Simulation summary

Crystal	Space group	Theory	Remark	Total magnetic moment [μB per formula unit]
ZrSi$_{2}$N$_{4}$	#169	r2SCAN	-	0.00
RhTe$_{7}$Se$_{32}$	#1	r2SCAN+rVV10	-	0.00
Fe$_{4}$CoIr$_{7}$	#65	BEEF-vdW	not the ground state	9.13
Ag$_{5}$Cr$_{2}$F$_{12}$	#2	r2SCAN	-	5.00
CuGa2(SeO3)4	P21/c	r2SCAN+rVV10	-	0.00
B1 lithium bromide	-	r2SCAN0	-	0.00
L21 Rh$_{2}$MnGe	-	revPBE+D3	in its own antiferromagnetic order	0.00
Sr2ScFe3O9	P-3m1	TM	another spin order may be lower	9.70